A H interstitial adjacent to Se on the S site in 2H-MoS<sub>2</sub> was studied in HSE06 (remark: shallow levels aren't counted), where its highest stable charge state q<sub>max</sub> equals 1 e and its lowest stable charge state equals -1 e. Within HSE06, Te on the As site adjacent to Si on the Al site in B3 AlAs (remark: shallow levels aren't counted) is found to have a highest stable charge state q<sub>max</sub> of 2 e and a lowest stable charge state of 0 e. Y on Al's site next to Zn on Al's site in wurtzite AlN (space group P63mc) was studied in HSE06 (remark: shallow levels aren't counted), where its highest stable charge state q<sub>max</sub> equals 1 e and its lowest stable charge state equals -1 e. A Li interstitial adjacent to Cu on the Zn site in wurtzite ZnO (space group P6<sub>3</sub>mc, No. 186) was studied in HSE06 (remark: shallow levels aren't counted), where its highest stable charge state q<sub>max</sub> equals 1 e and its lowest stable charge state equals 0 e.